Simulation summary

[r²SCAN+U] FeMn7O10Cl3 (space group Fm-3m, no. 225): number of 3d electrons per manganese atom in filled states = 5.0, barycentre of the filled part of the Mn 3d band referenced to the valence band edge E_v = -3.45 eV, number of 3d electrons per iron atom in filled states = 5.6, barycentre of the filled part of the Fe 3d band referenced to the valence band edge E_v = -5.80 eV, number of 2p electrons per oxygen atom in filled states = 5.1, barycentre of the filled part of the O 2p band referenced to the valence band edge E_v = -3.26 eV